Computed values

With r2SCAN meta-GGA, we obtain for Sr2Au4InGa3 [P-4m2] a unit cell volume (10 atoms) of 222.0 Å³ and a volume per atom of 22.20 Å³.

Calculations on Cd6 Hg1 Te7 [No. 160] with PET-OMAD-S (machine-learned potential) yield a unit cell volume (hexagonal axes, Z = 3) of 1441 Å³.